With DFT-r2SCAN, we obtain for TlLa(SeO3)2 (C2/c) an energy above hull of 15 meV/atom, a cohesive energy of 4.50 eV/atom, a density of 5.60 g/cm³ and a formation energy with spin-orbit coupling of -1.670 eV/atom.
Calculations on TlCr(SO4)2 (C2/m) with r2SCAN+U yield an energy above hull of 0.0 meV/atom, a density of 4.38 g/cm³ and a formation energy with spin-orbit coupling of -1.710 eV/atom.